Calculated properties

tetragonal Ti2O in P4_2/mnm by r2SCAN meta-GGA → cell volume V (Z = 2) 73.32 Å³
zinc-blende CdSe by PET-MAD-S 1.6 (machine-learned potential) → cell volume V 230.8 Å³, number of formula units Z 4
monoclinic Zn4HgS3Te2 in Cm by Stillinger-Weber (force field) → cell volume V (20 atoms) 482.0 Å³, volume per atom 24.10 Å³
monoclinic WCs2O3Te in C2/m by DFT (PBEsol) → cell volume V (Z = 4) 827.4 Å³, volume per atom 29.55 Å³
BaK2S2 in P-3m1 by MACE-MPA-0 (machine-learned potential) → cell volume V 166.5 Å³, number of formula units Z 1
trigonal Ga2PAs in P-3m1 by r2SCAN meta-GGA → cell volume V 288.8 Å³, number of formula units Z 4
CaHfIr2Al in I-4m2 by r2SCAN meta-GGA → cell volume V (10 atoms) 199.7 Å³
tetragonal HgCuCs2Br6 in I4/mmm by r2SCAN+U+rVV10 → cell volume V (Z = 2) 650.4 Å³, volume per atom 32.52 Å³
monoclinic SnCaSr2Te4 in P2/m by DFT (PBEsol) → cell volume V 271.2 Å³, number of atoms in the cell 8, volume per atom 33.90 Å³
MgGeAs2 in I-42d by HSE06 hybrid DFT → cell volume V 393.9 Å³, number of atoms in the cell 16
cubic MgO in F-43m by r2SCAN meta-GGA → cell volume V 95.06 Å³, number of atoms in the cell 8
tetragonal In3AuZr4 in P4/mmm by optB88-vdW → cell volume V 171.3 Å³, number of atoms in the cell 8
tetragonal Al3NaSb2Se2 in P-4m2 by r2SCAN+rVV10 → cell volume V (8 atoms) 224.8 Å³, volume per atom 28.10 Å³
rhombohedral Bi2InScO6 in R3 by DFT (PBE) → cell volume V (hexagonal axes, 30 atoms) 436.7 Å³, volume per atom 14.56 Å³
orthorhombic HfSn2SiO8 in Cmm2 by DFT (PBEsol) → cell volume V 266.2 Å³, number of atoms in the cell 24, volume per atom 11.09 Å³
LaRh2Al3 in Cmcm by r2SCAN meta-GGA → cell volume V 441.4 Å³, number of atoms in the cell 24
tetragonal Sn3AuBa in I4mm by PET-OMat-S (machine-learned potential) → cell volume V (10 atoms) 294.8 Å³
orthorhombic Ge2SSeTe2 in Imm2 by DFT (PBEsol) → cell volume V (12 atoms) 283.2 Å³, volume per atom 23.60 Å³
hexagonal AlCu2Ag in P-6m2 by PET-OMAD-S (machine-learned potential) → cell volume V 54.82 Å³, number of formula units Z 1
Cs2NaAlAs2 in Ibam by r2SCAN+rVV10 → cell volume V (Z = 4) 730.8 Å³
NaCl-type CdTe by DFT-LDA → cell volume V (8 atoms) 208.6 Å³
β-AuTi3 by r2SCAN meta-GGA → cell volume V 131.6 Å³, number of formula units Z 2
trigonal ScLi2RbSb2 in P-3m1 by r2SCAN meta-GGA → cell volume V (6 atoms) 163.1 Å³
triclinic NiAg2GeS4 in P1 by r2SCAN meta-GGA → cell volume V (8 atoms) 166.4 Å³
rhombohedral AlInMgS4 in R3m by r2SCAN meta-GGA → cell volume V (hexagonal axes) 475.9 Å³, number of formula units Z 3, volume per atom 22.66 Å³
monoclinic HfBaSb2O8 in C2/m by mBEEF → cell volume V 423.5 Å³, number of formula units Z 2, volume per atom 17.65 Å³
rhombohedral Ag2Br3 in R-3c by r2SCAN meta-GGA → cell volume V (hexagonal axes, Z = 6) 793.3 Å³
monoclinic CoMn3Ba2As4 in C2/m by r2SCAN meta-GGA → cell volume V 908.8 Å³, number of formula units Z 4
tetragonal CoCuC4N4Se4 in I-4 by DFT (PBEsol) → cell volume V (Z = 2) 591.5 Å³
hexagonal Al3Cu2PtSc3 in P-62m by DFT (PBEsol) → cell volume V 150.5 Å³, number of atoms in the cell 9, volume per atom 16.73 Å³
tetragonal CsBrF in P4/mmm by rev-vdW-DF2 → cell volume V 88.29 Å³, number of formula units Z 1, volume per atom 29.43 Å³
trigonal Hg3Rb5 in P3m1 by RPBE → cell volume V (Z = 1) 462.0 Å³, volume per atom 57.75 Å³